When Nb5Si3 (pentaniobium trisilicide) (space group I4/mcm, tetragonal) (T = 600 K) is calculated with r²SCAN, the median mean free path (MFP) of heat-conducting phonons is 29 nm, the v_median of heat-carrying phonons is 3.7 km s⁻¹ and the median phonon lifetime (heat-carrying modes) is 8.2 ps.
We ran r²SCAN on tetragonal barium magnesium disilicate (T = 300 K) and found that its median mean free path (MFP) of heat-conducting phonons is 45 nm, its v_median of heat-carrying phonons is 2.6 km s⁻¹ and its median phonon lifetime (heat-carrying modes) is 16 ps.
We ran r²SCAN+U on MgMo2O4 (space group Fd-3m, cubic) (T = 300 K) and found that its median mean free path (MFP) of heat-conducting phonons is 180 nm, its v_median of heat-carrying phonons is 3.1 km s⁻¹ and its median phonon lifetime (heat-carrying modes) is 48 ps.
We ran r²SCAN on ScGaO3 (space group P63cm) (at 600 K) and found that its median mean free path (MFP) of heat-conducting phonons is 25 nm, its v_median of heat-carrying phonons is 4.1 km s⁻¹ and its median phonon lifetime (heat-carrying modes) is 5.6 ps.